formula & symmetry & method & unit cell volume [Å³] & number of atoms in the cell \\
\hline
CuHf2N3 & Cmc21 & hybrid DFT (HSE06) & 339.4 & 24 \\